First-principles data

formula  method  remark  lattice thermal conductivity at 300 K [W/mK]
amorphous Fe75B25  DFT-r2SCAN  a learned potential made the glass; this method failed its lab check  0.92
amorphous iron-tantalum-tungsten (76 at.% Fe, 13 at.% Ta and 11 at.% W)  DFT-r2SCAN  a learned potential made the glass; this method failed its lab check  0.61
amorphous cobalt-boron (89 at.% Co and 11 at.% B)  DFT-r2SCAN  a learned potential made the glass; some cells are partly ordered; this method failed its lab check  1.1
amorphous Fe74B26  DFT-r2SCAN  a learned potential made the glass; this method failed its lab check  0.93